cubic HfZrPdAl in F-43m, no. 216
functional: PET-OMat-S (machine-learned potential)
unit cell volume: 298.6 Å³
number of atoms in the cell: 16

LiNbO3-type PbZnO₃
functional: r2SCAN
unit cell volume (hexagonal axes, Z = 6): 366.3 Å³